Within r2SCAN, a (101)-oriented surface of BaCe2ZnS5 (I4/mcm, no. 140) (a half layer of S termination above S and Ce, from the bulk band edges) is found to have a surface IP of 4.79 eV.